r2SCAN+rVV10 predicts that glassy Al-Si-O-N (cation ratio Al:Si = 56:44, N/(N+O) = 0.29) (remark: a learned potential made the glass; this method failed its lab check; its conductivities tend to be low) has an Allen-Feldman thermal conductivity at 100 K of 0.503 W/(m·K), an Allen-Feldman thermal conductivity at 150 K of 0.783 W/(m·K), an Allen-Feldman thermal conductivity at 200 K of 0.995 W/(m·K), an Allen-Feldman thermal conductivity at 250 K of 1.15 W/(m·K), an Allen-Feldman thermal conductivity at 400 K of 1.42 W/(m·K) and an Allen-Feldman thermal conductivity at 500 K of 1.51 W/(m·K).